DFT results

With r2SCAN, we obtain for PaNi2BC2 (I4mm, #107) a magnetic moment of 0.00 Bohr magnetons per atom.
Calculations on BeTi2O3 (Amm2, #38) (spin polarization neglected) with r2SCAN+U yield an elastic shear modulus of 90.3 GPa and a Young's modulus E of 237 GPa.
Calculations on LiLaS2 (P3m1, #156) with r2SCAN, of the electrons alone, at long wavelengths yield a birefringence Δn of 0.292 and an optical refractive index of 2.152.
With the RPA on formation and cohesion (on PBE's orbitals), we obtain for B2 TiNi (Pm-3m, #221) a random-phase-approximation (RPA) formation energy of -0.34 eV atom⁻¹ and an atomisation energy per atom within the random phase approximation (RPA) of 4.54 eV atom⁻¹. Experiment gives TiNi (Pm-3m) a formation enthalpy of -68 kJ/mol (B2).